{"compound": "MgAg6Zn", "space_group": "P4/mmm", "method": "r2SCAN", "interband ε2 (3 eV)": 5.8, "interband ε2 (5 eV)": 3.4}
{"compound": "Mn3SnGe2", "space_group": "P6/mmm, #191", "method": "r2SCAN", "shear modulus [GPa]": 54}
{"compound": "IrCu", "space_group": "I41/amd, #141", "method": "LDA", "volume [Å³ per atom]": 12.6}
{"compound": "Pt3Cu4", "space_group": "Imm2, #44", "method": "r2SCAN", "interband ε2 (3 eV)": 11, "interband ε2 (5 eV)": 5.1}
{"compound": "Li2TaN2F", "space_group": "Pmmn, #59", "method": "optB86b-vdW", "density [g/cm³]": 6.84, "energy above competing phases [meV/atom]": 22}
{"compound": "BaScHS2", "space_group": "P4/mmm, #123", "method": "r2SCAN", "field gradient Vzz (Ba) [×10²¹ V/m²]": -0.96, "field gradient's asymmetry (Ba)": 0.00, "quadrupole coupling size (Ba) [MHz]": 5.47, "highest NQR line (Ba) [MHz]": 2.74, "field gradient Vzz (Sc) [×10²¹ V/m²]": 1.48, "field gradient's asymmetry (Sc)": 0.00}
{"compound": "Ac2O3(0001) [P-3m1]/SiO2(110) [I-42d], lattice match 2", "method": "r2SCAN+rVV10", "shortest distance across [Å]": 1.59}
{"compound": "CaWO4", "space_group": "P2/c, #13", "experimental value": "CaWO4 (I41/a): refractive index 1.91 (at 400 nm)", "method": "HSE06+BSE", "binding energy of the lowest direct exciton [eV]": 1.381, "energy of the lowest bright exciton [eV]": 4.280, "refractive index at 589 nm with excitons": 2.120}
{"compound": "PbSn3Te4", "space_group": "Cmmm, #65", "system": "(010) slab, terminated by PbSnTe2 over Sn2Te2, from the bulk band edges", "method": "HSE06", "surface ionization energy [eV]": 3.78}
{"compound": "CaCu8Zn3", "space_group": "P3m1, #156", "method": "r2SCAN", "states at the Fermi level per eV per atom of its element (Ca 3d)": 0.34, "states at the Fermi level per eV per atom of its element (Cu 3d)": 0.082, "states at the Fermi level per eV per atom of its element (Zn 3d)": 0.006}
{"compound": "bromargyrite (AgBr)", "method": "r2SCAN", "mean longitudinal polar phonon [meV]": 16}
{"compound": "CsVCl6", "space_group": "F-43m, #216", "method": "r2SCAN", "energy of formation [eV per atom]": -1.49}
{"compound": "CaGaSi", "space_group": "I41md", "method": "r2SCAN", "energy of formation [eV per atom]": -0.51}
{"compound": "LaSi", "space_group": "Cmcm", "system": "(021) surface, ending in La over Si", "method": "r2SCAN", "work function [eV]": 2.19}
{"compound": "FePd7", "space_group": "Fm-3m, #225", "system": "under biaxial strain of +1.5% in the (110) plane", "method": "PBEsol", "density [g/cm³]": 11.44, "mean distance to the nearest neighbour [Å]": 2.689, "shortest distance from Fe to its first shell of neighbours [Å]": 2.689, "longest distance from Fe to its first shell of neighbours [Å]": 2.765, "strain normal to the (110) plane [%]": -1.280}
{"compound": "BaNiGa2", "space_group": "R-3m, #166", "system": "(11-20) slab, film thickness 8.3 Å", "method": "SevenNet-0 (machine-learned potential)", "surface energy [J/m²]": 0.66}
{"compound": "WTaAs3", "space_group": "C2/m, #12", "system": "(100) slab, film thickness 11.0 Å", "method": "r2SCAN+SOC", "remark": "doubtful: it includes the strain energy of another functional's geometry", "surface energy [J/m²]": 0.66}
{"compound": "CaTi2Ir2", "space_group": "I4/mmm, #139", "method": "r2SCAN", "electrons per atom (filled shells, Ti 3d)": 2.9, "band centre from the Fermi level (filled shells, Ti 3d) [eV]": -2.34, "electrons per atom (filled shells, Ir 5d)": 8.1, "band centre from the Fermi level (filled shells, Ir 5d) [eV]": -3.22}
{"compound": "Ge", "system": "molybdenum hopping between interstitial positions, q=0", "method": "r2SCAN", "remark": "At the highest saddle the closed shell isn't the lowest electronic state; If the spin changes on the way, to 2 unpaired electrons, the barrier in r2SCAN in the smaller cell could be as low as 0.80 eV; If the spin changes on the way, to 4 unpaired electrons, the barrier in r2SCAN could be as low as 0.80 eV; If the spin changes on the way, to 4 unpaired electrons, the barrier in HSE06 could be as low as 0.87 eV", "migration barrier (in all three dimensions) [eV]": 1.34}
{"compound": "MoWC2", "space_group": "P63/mmc", "method": "r2SCAN", "resistivity from phonons at 300 K (in the basal plane) [μΩ cm]": 42.66, "resistivity from phonons at 300 K (along c) [μΩ cm]": 37.87, "electron-phonon coupling constant λ": 0.462, "electrons' mean free path at 300 K [nm]": 5.336}
{"compound": "BaSrHfS4", "space_group": "I4mm, #107", "method": "PBEsol", "volume [Å³ per atom]": 25.9}
{"compound": "HfZrSnSe6", "space_group": "R3", "system": "sheet, 1 layer", "method": "r2SCAN-L", "surface ionization energy [eV]": 5.96}
{"compound": "CaPtPdGa2", "space_group": "I-4m2, #119", "method": "optB86b-vdW", "density of states within about 0.4 eV of the Fermi level [states/eV per atom]": 0.491}
{"compound": "anatase (TiO2)", "system": "nitrogen-fluorine pair (NO–FO)", "method": "HSE06", "remark": "shallow levels aren't counted", "lowest stable charge [e]": 0}